r2SCAN+rVV10 with HSE06 band edges predicts that a substitutional indium impurity at the tin site (InSn) in trigonal SnB2O3F2 [P31m] has an ε(+/0) − E_v of 1.23 eV, a donor ionization energy (+/0) of 4.57 eV, an acceptor ionization energy (0/−) of 2.60 eV and an E_c − ε(0/−) of 3.21 eV.

r2SCAN predicts that tetragonal Mg2SnGeN4 [I-42m] has a ΔE_f of -0.6 eV per atom.

r2SCAN with spin–orbit coupling predicts that electrons in pyrargyrite Ag3SbS3 [R3c] (remark: The undoped crystal's own electrons and holes change the coefficient by 10 μV/K or more up to 10¹⁸ per cm³ at 900 K, and the second set's often at heavier doping and lower temperature too. Those values hang on the gap, and on giving electrons and holes the same relaxation time. r2SCAN usually makes a gap too narrow. HSE06 gives these bands a gap of 1.44 eV) has a Seebeck coefficient S at T = 300 K and doping concentration 1e+18 cm⁻³ of -501 μV/K, a Seebeck coefficient S at T = 300 K and doping concentration 1e+19 cm⁻³ of -306 μV/K, a Seebeck coefficient S at T = 300 K and doping concentration 1e+20 cm⁻³ of -142 μV/K and a Seebeck coefficient S at T = 300 K and doping concentration 1e+21 cm⁻³ of -45 μV/K.

an estimate of Ce³⁺'s light (r2SCAN+U ΔSCF and a learned potential's force constants, scaled to measurement) gives orthorhombic Sr2PO3N [Pnma] an estimated Ce³⁺ 5d→4f emission energy of 3.20 eV.

PET-OMat-S (machine-learned potential) gives BaNi2Cd [R-3m] a B_0 of 53 GPa.

r2SCAN gives monoclinic SrPd(PO4)2 [C2/c] a root-mean-square displacement of Sr along one axis at 298 K of 0.093 angstrom, a root-mean-square displacement of Pd along one axis at 298 K of 0.063 angstrom, a root-mean-square displacement of P along one axis at 298 K of 0.070 angstrom and a root-mean-square displacement of O along one axis at 298 K of 0.093 angstrom.

r2SCAN+DMFT at 600 K with a fixed double counting predicts that BaCo2Al9 [P6/mmm] has a magnetic-ion character at the poorer band edge in DMFT, set to 0 if gapless or if a wide band determines the gap of 0.00 %.

r2SCAN predicts that cubic Sr12Ga6Sn [Im-3] has a cell volume per atom of 37 Å3/atom.

r2SCAN+U gives trigonal NaMnMoF6 [P-31c] a modulus of the manganese nuclear quadrupole coupling e²Qq/h of 25.1 MHz, a highest pure quadrupole resonance frequency of manganese of 7.54 MHz, a Mo-site V_zz of 2.97 ×10²¹ V/m², an electric field gradient asymmetry η at the molybdenum nucleus of 0.00, a modulus of the molybdenum nuclear quadrupole coupling e²Qq/h of 1.58 MHz and a highest pure quadrupole resonance frequency of molybdenum of 0.474 MHz.

r2SCAN predicts that rhombohedral NaGaO2 [R-3m] has a ΔE_f of -2.0 eV per atom.

PBEsol predicts that monoclinic Sc5S6(010) [C2/m] (film 16.3 angstroms in thickness) has a theoretical bandgap of 0.0 eV.

r2SCAN+U gives orthorhombic Cr2F7 [Imma] a mean vibrational wavenumber of the Cr sublattice of 351 cm^-1 and a mean vibrational wavenumber of the F sublattice of 329 cm^-1.

r2SCAN+U predicts that rhombohedral RbHg2UI6 [R-3] has an average net Bader charge per Rb atom of 0.85 e, an average net Bader charge per Hg atom of 0.00 e, an average net Bader charge per U atom of 2.01 e and an average net Bader charge per I atom of -0.48 e.

AM05 gives A15 Mo3Si an electronic DOS in a window of about ±0.4 eV centered on the Fermi energy of 0.485 states/eV per atom.

r2SCAN shifted to the HSE06 gap gives monoclinic NaSbP2S6 [P21/c] a long-wavelength refractive index of 2.56, an optical dielectric constant of 6.54, a refractive index at a wavelength of 589 nm of 2.77, a birefringence in the long-wavelength limit of 0.088, a birefringence at a wavelength of 589 nm of 0.138 and an Abbe's number of 8.3.

r2SCAN predicts that cubic Co8RuSe8 [Fm-3m] has a ΔE_f of -0.2 eV per atom.